Simulation summary

According to r2SCAN, Cs2S2O8 in P21/c has a vibrational Helmholtz energy A_vib at 50 K of 81 meV atom⁻¹, a vibrational Helmholtz energy A_vib at 100 K of 76 meV atom⁻¹, a vibrational Helmholtz energy A_vib at 200 K of 59 meV atom⁻¹, a vibrational Helmholtz energy A_vib at 298 K of 35 meV atom⁻¹, a vibrational Helmholtz energy A_vib at 600 K of -71 meV atom⁻¹ and a vibrational Helmholtz energy A_vib at 1000 K of -264 meV atom⁻¹.
According to r2SCAN+rVV10, RbNaAuAs in P2₁/m has an energy above the convex hull of 32 meV atom⁻¹, a cohesive energy of 2.75 eV atom⁻¹, a theoretical density of 5.83 g/cm^3 and a heat of formation with spin-orbit effects included of -0.534 eV atom⁻¹.